{"compound": "monoclinic C₂₂H₁₂S₂", "space_group": "P2₁", "system": "at a pressure of 6 GPa", "method": "r²SCAN+D3(BJ)", "longest distance from C to its first shell of neighbours [Å]": 1.432, "change in volume [%]": -20.02}